Computed values

* K2PdBr4Cl2 (space group C2/m): r2SCAN+rVV10 electron mass parallel to the b-axis 0.53 m_e, electron effective mass me* at 5° from c 0.62 m_e, electron mass in a direction 5° away from the perpendicular to the b–c plane 0.88 m_e
* FrPt(SO4)2 (space group P-1): DFT (r2SCAN) conduction-band effective mass along a 3.0 m_e
* Sr3CaMn2Ti2O12 (space group Cmm2): r2SCAN+U electron mass parallel to the b-axis 0.53 m_e, conduction-band effective mass along a 0.54 m_e, electron effective mass along c 0.55 m_e
* Na8GeO6 (space group P63cm): DFT (r2SCAN) electron effective mass in the ab plane 0.41 m_e, electron effective mass along c 0.40 m_e